First-principles data

r2SCAN+rVV10 gives monoclinic As3SeI7 (Cm) an exfoliation energy of 15.2 meV Å⁻², an exfoliation energy per atom of 79 meV atom⁻¹ and a vacuum level shift ΔE_vac across the layer of 0.08 eV.

r2SCAN+rVV10 gives trigonal GeSi2H (P-3m1) an exfoliation energy of 11.9 meV Å⁻², an exfoliation energy per atom of 19 meV atom⁻¹, an IE (monolayer) of 4.44 eV and a single-layer electron affinity of 3.53 eV.

r2SCAN+rVV10 gives rhombohedral RbNa3O2 (R-3m) an exfoliation energy of 10.4 meV Å⁻².

r2SCAN+rVV10 gives monoclinic Sr6PN (C2/m) an exfoliation energy of 55.1 meV Å⁻², an exfoliation energy per atom of 330 meV atom⁻¹, a single-layer electronic density of states at the Fermi energy of 1.07 per eV per atom, a monolayer work function of 2.84 eV and a layer thickness d (between outermost atomic centres) of 3.70 Å.

r2SCAN+rVV10 predicts that rhombohedral MgIn2Se2S2 (R-3m) has an exfoliation energy of 15.6 meV Å⁻², an exfoliation energy per atom of 31 meV atom⁻¹, an IE (monolayer) of 6.01 eV and a single-layer electron affinity of 4.03 eV.

r2SCAN+rVV10 predicts that rhombohedral Y2SiAt2 (R-3m) has an exfoliation energy of 15.3 meV Å⁻², an exfoliation energy per atom of 48 meV atom⁻¹ and an IE (monolayer) of 4.54 eV.

r2SCAN+rVV10 gives GeP (R-3m) an exfoliation energy of 18.2 meV Å⁻², an exfoliation energy per atom of 52 meV atom⁻¹, an IE (monolayer) of 6.02 eV and a single-layer electron affinity of 4.44 eV.

r2SCAN+rVV10 predicts that AgSnTeSe (R-3m) has an exfoliation energy of 22.1 meV Å⁻², an exfoliation energy per atom of 42 meV atom⁻¹, a single-layer electronic density of states at the Fermi energy of 0.28 per eV per atom, a monolayer work function of 5.02 eV and a layer thickness d (between outermost atomic centres) of 11.01 Å.

r2SCAN+rVV10 gives monoclinic As2O3 (P2_1) (layer: kind 2 of 2) an exfoliation energy of 17.6 meV Å⁻², an exfoliation energy per atom of 64 meV atom⁻¹, an IE (monolayer) of 6.31 eV and a single-layer electron affinity of 1.93 eV.

r2SCAN+rVV10 predicts that monoclinic Na(H3PO4)(HSO4) (P2_1) has an exfoliation energy of 34.5 meV Å⁻², an exfoliation energy per atom of 42 meV atom⁻¹, an exfoliation energy without layer relaxation of 47.2 meV Å⁻², an IE (monolayer) of 7.42 eV and a single-layer electron affinity of 1.07 eV.